First-principles data

r²SCAN run on delta-ZnAu₂C₄N₄ (C2/c) finished: isochoric heat capacity (50 K) = 67 J/(mol K), isochoric heat capacity (100 K) = 116 J/(mol K), isochoric heat capacity (200 K) = 176 J/(mol K), isochoric heat capacity (298 K) = 205 J/(mol K), isochoric heat capacity (600 K) = 235 J/(mol K), isochoric heat capacity (1000 K) = 252 J/(mol K)
r²SCAN run on SnPtBaSi₂ (I4mm) finished: energy above hull = 95 meV/atom, cohesive energy = 4.69 eV/atom, states at Fermi level = 0.35 per eV per atom, unenhanced Sommerfeld coefficient = 4.15 mJ/(mol K²), density = 7.57 g/cm³, formation energy with spin-orbit coupling = -0.625 eV/atom
r²SCAN run on V2SnC MAX phase (P63/mmc) finished: energy above hull = 44 meV/atom, cohesive energy = 5.44 eV/atom, states at Fermi level = 0.56 per eV per atom, unenhanced Sommerfeld coefficient = 5.24 mJ/(mol K²), density = 7.14 g/cm³, formation energy with spin-orbit coupling = -0.385 eV/atom
r²SCAN run on GaAg₂Mg₂ (C2/m) finished: energy above hull = 30 meV/atom, cohesive energy = 2.55 eV/atom, states at Fermi level = 0.28 per eV per atom, unenhanced Sommerfeld coefficient = 3.35 mJ/(mol K²), density = 6.12 g/cm³